First-principles data

Compound & Space group & Case & expt. & Method & Remark & Result \\
\hline
Sc7CrB16 & P6/mmm, hexagonal & - & - & DFT (PBEsol) & - & net magnetic moment μ 0.00 μB per atom \\
monoclinic Pd5B2(11-1)/tetragonal V5Si3(101) interface & - & - & - & r2SCAN+rVV10 & - & interfacial work of separation 3.85 J m-2; closest atomic contact across the interface 2.13 Å; ΔΦ (Pd5B2 relative to V5Si3) 0.99 eV \\
IrTe2 & Pa-3 & - & - & DFT (r2SCAN) & - & nearest-neighbour Ir–Te distance 2.68 Å \\
Sn5S2Se2Te & R3m, rhombohedral & P = 0.5 GPa & - & DFT (r2SCAN) & - & volume 27.2 Å^3/atom \\
rhombohedral ZnTiO3(0001)/hexagonal CdSe(0001)B, lattice match 2 & - & - & - & r2SCAN+rVV10 with HSE06 band edges & - & ΔEv (ZnTiO3 relative to CdSe) -1.38 eV; ΔEc (ZnTiO3 relative to CdSe) 1.92 eV \\
RbAgS3 & C2/c & - & - & rMS-RPBEl & - & electron effective mass m* 0.63 m0 \\
Rb4Cu3MgF12 & Im-3, cubic & - & - & DFT (r2SCAN) & - & volume 13.8 Å^3/atom \\
TeSe2 & R-3m & - & - & r2SCAN + SOC & The undoped crystal's own electrons and holes change the coefficient by 10 μV/K or more up to 10¹⁹ per cm³ at 300 K, up to 10²⁰ at 600 K and up to 10²⁰ at 900 K, and the second set's often at heavier doping and lower temperature too. Those values, of which some even have their sign reversed, hang on the gap, and on giving electrons and holes the same relaxation time. r2SCAN usually makes a gap too narrow. HSE06 gives these bands a gap of 0.32 eV & intrinsic σ/τ at room temperature 0.11 ×10¹⁸ per Ω m s; intrinsic σ/τ at 600 K 1.2 ×10¹⁸ per Ω m s; intrinsic σ/τ at 900 K 3.2 ×10¹⁸ per Ω m s \\
amorphous W64Mo36 & - & - & - & DFT (r2SCAN) & a learned potential made the glass; some cells are partly ordered & ρ 15.4 g/cm³ \\
RhSbF6 & Fm-3m, cubic & - & - & DFT (r2SCAN) & - & mean Rh Bader volume 12.5 Å³; mean Sb Bader volume 14.4 Å³; mean F Bader volume 16.0 Å³ \\
Sc5Zr5Bi6 & Amm2 & - & - & DFT (r2SCAN) & - & stiffness matrix element C44 35.5 GPa; stiffness matrix element C55 33.1 GPa; stiffness matrix element C66 31.8 GPa \\
zinc-blende CdSe & - & (110) surface plane & CdSe (wurtzite, P63mc): surface ionisation energy = 6.62 eV ((110) face, photothreshold) & r2SCAN+rVV10 & - & surface ionisation energy 5.97 eV \\
RhPd2Sn4 & C2/m, monoclinic & - & - & DFT (r2SCAN) & - & spectral width of the hyperbolic regime 0.00 eV; mean interband ε″ (800–2500 nm) 42 \\
BeHg5Te6 & Cm, monoclinic & Ga(Hg) defect (site 1 of 3), substituted fraction x = 1/15 & - & SOGGA & - & ΔE_sub 0.25 eV \\
La4BiTe3 & Cmmm, orthorhombic & - & - & hybrid DFT (HSE06) & without LO-TO splitting & highest optical phonon frequency at Γ 148 cm-1 \\
wurtzite-stannite Cu2HgGeS4 & - & - & - & DFT (r2SCAN) & - & Fröhlich polaron constant α of conduction electrons 0.259; polaronic binding energy of a conduction electron 5.7 meV; polaron mass for electrons 0.098 m0; Fröhlich coupling constant α for holes 0.654; Eb (hole polaron) 15 meV; mean energy of the longitudinal polar phonons 22 meV \\
CuAuZn6 & P-1 & - & - & DFT (r2SCAN) & - & EFG Vzz (Cu) 2.35 ×10²¹ V/m²; copper electric field gradient (EFG) asymmetry parameter 0.03; Cu quadrupolar coupling magnitude 12.5 MHz; highest zero-field quadrupole resonance frequency of the Cu nuclei 6.25 MHz \\
ZrPdSi & P6_3mc, hexagonal & - & - & DFT (LDA) & - & N(E) within ~0.2 eV of EF 0.280 states/eV per atom \\
ScZrTa4C4 & R-3m & - & - & DFT (r2SCAN) & - & ΔHf -0.79 eV/atom \\
C14H19BF2O3 & P-1, triclinic & - & - & r2SCAN+rVV10 & - & splitting of the top two valence bands 0.00 eV \\
Ta2Nb2AsN3 & Pmm2, orthorhombic & - & - & HSEsol & - & volume 12.0 Å^3/atom \\
TiW3 & Fm-3m, cubic & - & - & DFT (r2SCAN) & - & Drude plasma frequency 7.4 eV; Fermi velocity vF (rms) 0.65 ×10⁶ m/s; density of states at the Fermi level for both spins 0.78 per eV per atom; λe-ph 0.37; transport e-ph coupling strength (λtr) 0.38; energy below which phonons contribute 50% of the transport coupling constant λtr 20 meV \\
Pd5PbGe & P4/mmm, tetragonal & - & - & DFT (PBEsol) & - & C33 234.1 GPa; C44 65.45 GPa; Poisson's ratio (Hill) 0.338; longitudinal acoustic velocity (polycrystalline average) 4.514 km s⁻¹; vt (polycrystal) 2.234 km s⁻¹; θD from elastic constants 294.9 K \\
YScI4 & P2/m, monoclinic & - & - & r2SCAN+rVV10 & - & calculated fundamental gap including spin–orbit effects 0.00 eV \\